Computed values

crystal	symmetry	case	method	remark	result	lab value
C2MoTaV2	No. 6	-	DFT (PBEsol)	-	cell volume per atom 11.8 Å³/atom	-
Be2O7Rb2Si2	No. 34	valence-band holes	HSE06 + SOC	-	thermopower at 600 K for a doping level of 1e+18 cm⁻³ 769 uV/K; thermopower at 600 K for a doping level of 1e+19 cm⁻³ 571 uV/K; thermopower at 600 K for a doping level of 1e+20 cm⁻³ 374 uV/K; thermopower at 600 K for a doping level of 1e+21 cm⁻³ 187 uV/K	-
La2O6PdSc	No. 12	-	DFT (r2SCAN)	-	ΘCW -45 K	-
PdTe0.25Sb0.75	P63/mmc	random alloy	DFT (r2SCAN)	-	energy of mixing 3.4 meV/atom; interaction parameter Ω 0.036 eV per shared site; calculated density 9.10 g/cm3; deviation from Vegard's law, (V − V_Vegard)/V_Vegard 0.2 %	-
Nb3Pt4Si4Ta	No. 6	-	DFT (r2SCAN)	-	average bond length from Nb to its 13 closest atoms 2.901 Å; average bond length from Ta to its 13 closest atoms 2.898 Å	-
La2ZnRhO6	P21/c	-	DFT (r2SCAN)	-	Js 0.094 T	-
Ca2Ga3	Fdd2	-	DFT (r2SCAN)	-	bulk modulus B0 50 GPa	-
Ag3Ni3O8Pt	No. 12	-	r²SCAN+U	metallic, and in good metals electrons carry most of the heat	bulk-to-shear modulus ratio 4.11; vl 4.67 km s⁻¹; transverse elastic wave velocity vt 2.00 km s⁻¹; mean sound speed 2.26 km s⁻¹; θ_Debye 289 K; κL,min 0.89 W/(m K)	-
Ag2In2Li3O10Sc3	No. 164	-	DD-RSH-CAM with spin-orbit coupling	-	calculated DD-RSH-CAM direct–fundamental gap difference Eg,dir − Eg 0.77 eV	-
Ag4In3Sn	No. 25	-	DFT (r2SCAN)	-	worst-axis ρ0λ 19.0 ×10⁻¹⁶ Ω m²	-
Ag4BaMg6	No. 187	-	DFT (PBEsol)	-	electronic density of states near the Fermi level (within about 0.4 eV) 0.543 states/eV per atom	-
Ag4Mg3Sc	No. 123	-	DFT (r2SCAN)	-	lattice parameter a 4.720 Å; c-axis length 6.671 Å; calculated density 6.137 g/cm3; average nearest-neighbor distance 2.883 Å	-
amorphous Ge40In17Te43	-	-	r²SCAN+rVV10	a learned potential made the glass; this method failed its lab check; its conductivities tend to be low	thermal conductivity at 100 K from Allen-Feldman theory 0.165 W/(m K); thermal conductivity at 150 K from Allen-Feldman theory 0.173 W/(m K); thermal conductivity at 200 K from Allen-Feldman theory 0.176 W/(m K); thermal conductivity at 250 K from Allen-Feldman theory 0.178 W/(m K); thermal conductivity at 400 K from Allen-Feldman theory 0.180 W/(m K); thermal conductivity at 500 K from Allen-Feldman theory 0.180 W/(m K)	-
V11W2	No. 166	-	DFT (r2SCAN)	-	nearest-neighbour spacing d(V–V) 2.28 Å; V–W nearest-neighbor distance 2.78 Å	-
CuRu3Y2	No. 166	neutral Ru vacancy (VRu), 24-atom simulation cell	DFT (PBEsol)	-	electronic density of states near the Fermi level (within about 0.4 eV) 0.887 states/eV per atom	-
HT-LCO	-	-	optB86b-vdW, Reuss's bound, as under hydrostatic pressure	-	bulk modulus B0 150 GPa	bulk modulus 149.2 GPa
Cr2Mn3V	No. 123	-	DFT (r2SCAN)	-	Js 0.25 T; P(EF) 42 %	-
Ta4CN3	P63/mmc	-	DFT (r2SCAN)	-	formation energy -1.11 eV atom⁻¹	-
Fe4HfMn	No. 216	-	DFT (r2SCAN)	-	nearest-neighbour spacing d(Fe–Fe) 2.41 Å; Hf–Fe nearest-neighbor distance 2.84 Å; Mn–Fe nearest-neighbor distance 2.84 Å	-
HfSeS	P3m1	at 600 K	r²SCAN+rVV10	-	lattice contribution to the thermal conductivity parallel to a 6.7 W/(m K); LTC along the b-axis 6.7 W/(m K); phonon thermal conductivity parallel to c 1.1 W/(m K)	-
InMgTe3Y	No. 63	-	r²SCAN+rVV10 shifted to the HSE06 gap	-	calculated absorption onset relative to the band gap 0.72 eV; direct absorption edge (α = 10 μm⁻¹) 2.67 eV; direct-transition absorption coefficient α(589 nm) 0.16 per μm; η_max of an ideal 0.5 μm thick solar cell (direct transitions only) 11.6 %	-
NaAl11O17 (sodium beta-alumina)	No. 194	-	DFT (r2SCAN)	-	formation energy -3.23 eV atom⁻¹	-
roquesite (copper indium sulfide)	-	H interstitial (H(i)), growth conditions giving the lowest defect formation energy	r²SCAN with HSE06 band edges	further charges may be stable	E_f(q = +1, EF = E_VBM) 0.84 eV; E_f(q = -1, EF = E_VBM) 3.10 eV	-
MgSeO4 (magnesium selenate)	No. 62	Mg self-interstitial (Mg(i)), at the chemical potentials of the host's decomposition phases	r²SCAN with HSE06 band edges	further charges may be stable	E_f(q = +2, EF = E_VBM) -3.85 eV; E_f(q = +1, EF = E_VBM) -0.74 eV; E_f(q = 0, EF = E_VBM) 2.85 eV	-
HfMgS6Sc2	No. 146	valence-band holes	r²SCAN + SOC	-	thermopower at 300 K for a doping level of 1e+18 cm⁻³ 476 uV/K; thermopower at 300 K for a doping level of 1e+19 cm⁻³ 287 uV/K; thermopower at 300 K for a doping level of 1e+20 cm⁻³ 139 uV/K; thermopower at 300 K for a doping level of 1e+21 cm⁻³ 60 uV/K	-
K2NpS6U	No. 14	-	r²SCAN+rVV10	-	effective DOS Nv (T = 300 K) 2e+19 cm^-3; energy separation to the next valence band of the same spin 0.00 eV; E_VBM − E_VBM(opposite spin) 0.42 eV	-
AgAlSTe	No. 9	-	PET-MAD-S 1.6 (machine-learned potential)	-	cell volume per atom 25.6 Å³/atom	-
PbS2 (lead(IV) sulfide)	No. 58	-	r²SCAN+rVV10	-	nearest-neighbour spacing d(S–S) 2.08 Å; Pb–S nearest-neighbor distance 2.95 Å	-
cubic Sc2O3	Ia-3	interstitial H	hybrid DFT (HSE06)	-	trap level Et − Ev (−/+) 3.79 eV; trap depth Ec − Et (−/+) 1.92 eV	-
AlAs–Zn0.1875Mg0.8125S heterointerface (substrate: Ge(110))	-	-	HSE06 + SOC	this method failed a lab check: barrier for electrons	conduction band step from AlAs to Zn0.1875Mg0.8125S 0.122 eV	-
AlGaO3	No. 155	-	DFT (r2SCAN)	-	mean phonon frequency ⟨ω⟩ for Ga atoms 245 cm^-1; mean phonon frequency ⟨ω⟩ for Al atoms 419 cm^-1; mean phonon frequency ⟨ω⟩ for O atoms 515 cm^-1	-
Ag2Cu3Ru4	No. 44	at 6 gigapascals	DFT (r2SCAN)	-	distance from silver to the furthest atom in its first coordination sphere 2.808 Å; change in cell volume -2.727 %	-